First-principles data

| formula | space group | theory | result |
|---|---|---|---|
| barium chloride (BaCl₂) | P3̄m1 | LDA | conventional cell volume 96.56 Å³; number of atoms in the cell 3 |
| La₂Pt₂In | P4/mbm | r2SCAN | cell volume (Z = 2) 247.8 Å³ |
| rocksalt lanthanum arsenide | - | PET-MAD-S 1.6 (machine-learned potential) | cell volume V (Z = 4) 232.8 Å³ |
| Li₂Zn₂SbP | P4̄m2 | PET-MAD-S 1.6 (machine-learned potential) | cell volume 109.3 Å³; number of atoms in the cell 6; volume per atom 18.21 Å³ |
| Cd₂OSe | P4/nmm | r2SCAN | unit cell volume (8 atoms) 152.1 Å³ |
| Na2LaScSeS3 | Pm | PET-OMat-S (machine-learned potential) | cell volume 191.6 Å³; number of atoms in the cell 8 |
| SrCuSi | P6₃/mmc | PBE | volume of the unit cell (Z = 2) 137.6 Å³ |
| IrSn₂ | Fm3̄m | optB86b-vdW | unit cell volume (12 atoms) 261.7 Å³; volume per atom 21.81 Å³ |
| stannite copper zinc germanium selenide | I4̄2m | r2SCAN | cell volume (Z = 2) 348.2 Å³ |
| Hf₂BeGeTe | P6̄m2 | r2SCAN+rVV10 | unit cell volume 90.10 Å³; number of formula units Z 1 |
| HfPd₉Si₂ | P4/mmm | BEEF-vdW | conventional cell volume 184.2 Å³; number of formula units Z 1 |
| Hf₂PdNi₃Al₂ | P3m1 | r2SCAN | volume of the unit cell 119.1 Å³; number of atoms in the cell 8 |
| Mn12CP23 | P1 | r2SCAN | cell volume (Z = 1) 487.1 Å³ |
| Ta2Be | I4/mcm | r2SCAN | cell volume 177.0 Å³; number of atoms in the cell 12; volume per atom 14.75 Å³ |
| Ho3Ni6Si2 | Im-3m | r2SCAN | unit cell volume (44 atoms) 652.1 Å³ |
| Sc8MnFeAl6 | I4/mmm | PBEsol | volume of the unit cell (Z = 2) 571.0 Å³ |
| CsRb₃V₄F₁₂ | Im3̄m | r2SCAN+U | unit cell volume 597.2 Å³; number of formula units Z 2 |
| ScHf₂N₃ | Immm | rSCAN | cell volume 136.6 Å³; number of atoms in the cell 12 |
| alpha-germanium nitride | - | PBE | conventional cell volume (28 atoms) 358.7 Å³ |
| Fr4ZnAs2 | R-3m | HSE06 | volume of the unit cell (hexagonal axes, Z = 3) 1023 Å³; volume per atom 48.73 Å³ |
| InMo₃ | Fm3̄m | PET-MAD-S 1.6 (machine-learned potential) | volume of the conventional unit cell 267.6 Å³; number of formula units Z 4; volume per atom 16.72 Å³ |
| KHf3TaSb2S12 | P2 | r2SCAN | unit cell volume 558.2 Å³; number of formula units Z 1 |
| GdPSe | Pnma | r2SCAN | cell volume V (Z = 4) 262.4 Å³ |
| YMg | P4/nmm | r2SCAN | unit cell volume (Z = 2) 112.6 Å³; volume per atom 28.15 Å³ |